First-principles data

InAu6Ag2 [C2/m, #12] by r²SCAN => mean Bader charge (Ag) 0.21 e, mean Bader charge (Au) -0.21 e, mean Bader charge (In) 0.84 e
Al2Mg2Tm3 [Cmmm, #65] by r²SCAN => mean Bader charge (Tm) 0.89 e, mean Bader charge (Mg) -0.10 e, mean Bader charge (Al) -1.24 e
Eu2CoAl4Ge2 [I4/mmm] by r²SCAN => mean Bader charge (Eu) 1.19 e, mean Bader charge (Co) -3.99 e, mean Bader charge (Al) 1.45 e, mean Bader charge (Ge) -2.09 e
Cu6Au2Zn [C2/m] by r²SCAN => mean Bader charge (Cu) 0.06 e, mean Bader charge (Au) -0.44 e, mean Bader charge (Zn) 0.50 e
Sc2GaS4 [Fd-3m] by r²SCAN => mean Bader charge (Sc) 1.80 e, mean Bader charge (Ga) 1.26 e, mean Bader charge (S) -1.22 e
EuCuGa2 [Cmcm] by r²SCAN => mean Bader charge (Eu) 1.27 e, mean Bader charge (Cu) -0.58 e, mean Bader charge (Ga) -0.34 e
CrSc2C3 [Pbam, #55] by r²SCAN => mean Bader charge (Sc) 1.68 e, mean Bader charge (Cr) 1.10 e, mean Bader charge (C) -1.49 e
W2K4OCl10 [I4/mmm, #139] by r²SCAN+U+rVV10 => mean Bader charge (K) 0.88 e, mean Bader charge (W) 2.19 e, mean Bader charge (O) -1.07 e, mean Bader charge (Cl) -0.68 e
CoTaP [Pnma, #62] by r²SCAN => mean Bader charge (Ta) 1.33 e, mean Bader charge (Co) -0.12 e, mean Bader charge (P) -1.21 e
Pt15MnMg4 [P4/mmm, #123] by r²SCAN => mean Bader charge (Mg) 1.66 e, mean Bader charge (Mn) 1.13 e, mean Bader charge (Pt) -0.52 e
AgSbTe2 [R-3m] by r²SCAN+rVV10 => mean Bader charge (Ag) 0.20 e, mean Bader charge (Sb) 0.58 e, mean Bader charge (Te) -0.39 e
Hf12TiN7 [R-3] by r²SCAN => mean Bader charge (Hf) 1.02 e, mean Bader charge (Ti) 1.77 e, mean Bader charge (N) -2.00 e
Ti3O3N2 [Cmcm, #63] by r²SCAN => mean Bader charge (Ti) 2.23 e, mean Bader charge (O) -1.23 e, mean Bader charge (N) -1.51 e
In3Zn4Ba2Ge [P-4m2, #115] by r²SCAN => mean Bader charge (Ba) 1.23 e, mean Bader charge (Zn) -0.23 e, mean Bader charge (In) -0.30 e, mean Bader charge (Ge) -0.64 e
MnRb2Br6 [Fm-3m, #225] by r²SCAN+U+rVV10 => mean Bader charge (Rb) 0.86 e, mean Bader charge (Mn) 1.44 e, mean Bader charge (Br) -0.53 e
ScCeBr5 [P21/m, #11] by r²SCAN+rVV10 => mean Bader charge (Ce) 1.78 e, mean Bader charge (Sc) 1.75 e, mean Bader charge (Br) -0.71 e
Ag2Cs6Br3Cl [C2/m, #12] by r²SCAN+rVV10 => mean Bader charge (Cs) 0.80 e, mean Bader charge (Ag) -0.71 e, mean Bader charge (Br) -0.84 e, mean Bader charge (Cl) -0.87 e
In2Au4K [I4/mcm, #140] by r²SCAN => mean Bader charge (K) 0.77 e, mean Bader charge (Au) -0.56 e, mean Bader charge (In) 0.74 e
CaCuCl3 [C2/c] by r²SCAN+rVV10 => mean Bader charge (Ca) 1.59 e, mean Bader charge (Cu) 0.61 e, mean Bader charge (Cl) -0.74 e
AlGa4Mg [P-6m2, #187] by r²SCAN => mean Bader charge (Mg) 1.56 e, mean Bader charge (Ga) -0.58 e, mean Bader charge (Al) 0.74 e
RePbO4Cl [Pmn21, #31] by r²SCAN => mean Bader charge (Pb) 1.51 e, mean Bader charge (Re) 2.96 e, mean Bader charge (O) -0.95 e, mean Bader charge (Cl) -0.69 e
RuV2B2 [P4/mbm, #127] by r²SCAN => mean Bader charge (V) 1.26 e, mean Bader charge (Ru) -0.61 e, mean Bader charge (B) -0.96 e
Ni7Rh2Cu [P-1] by r²SCAN => mean Bader charge (Ni) 0.07 e, mean Bader charge (Rh) -0.30 e, mean Bader charge (Cu) 0.09 e
zirconium monosulfide (ZrS) [P63/mmc, #194] by r²SCAN => mean Bader charge (Zr) 1.53 e, mean Bader charge (S) -1.53 e
filled skutterudite LaRu4As12 [Im-3] by r²SCAN => mean Bader charge (La) 1.68 e, mean Bader charge (Ru) -0.07 e, mean Bader charge (As) -0.12 e
Ti4NbCo [C2/m] by r²SCAN => mean Bader charge (Ti) 0.69 e, mean Bader charge (Nb) -0.92 e, mean Bader charge (Co) -1.85 e
OsRb2Br5Cl [I4mm, #107] by r²SCAN+rVV10 => mean Bader charge (Rb) 0.86 e, mean Bader charge (Os) 1.21 e, mean Bader charge (Br) -0.48 e, mean Bader charge (Cl) -0.52 e
RhEr2Si3 [P63/mmc, #194] by r²SCAN => mean Bader charge (Er) 1.64 e, mean Bader charge (Rh) -1.49 e, mean Bader charge (Si) -0.60 e
ZnMg3Y6 [P21/m, #11] by r²SCAN => mean Bader charge (Y) 0.77 e, mean Bader charge (Mg) -0.82 e, mean Bader charge (Zn) -2.16 e
LaSb3Se6 [P21/m] by r²SCAN+rVV10 => mean Bader charge (La) 1.81 e, mean Bader charge (Sb) 1.03 e, mean Bader charge (Se) -0.82 e
PdTlCsBr4 [Pmmm, #47] by r²SCAN+rVV10 => mean Bader charge (Cs) 0.84 e, mean Bader charge (Tl) 0.71 e, mean Bader charge (Pd) 0.45 e, mean Bader charge (Br) -0.50 e
Ga4PdIr3Y2 [P-4m2, #115] by r²SCAN => mean Bader charge (Y) 1.86 e, mean Bader charge (Ir) -1.53 e, mean Bader charge (Pd) -0.66 e, mean Bader charge (Ga) 0.38 e